Q: What does r2SCAN+rVV10 give for a substitutionally disordered alloy of Sn0.233Y0.767Te [Fm-3m] (remark: The cell didn't keep the structure that is given, since its atoms moved up to 1.5 Å from their sites, so its values are those of a distorted form)?
A: The mean Sn–Te bond distance in the given structure is 3.42 Å and the mean Y–Te bond distance in the given structure is 3.13 Å.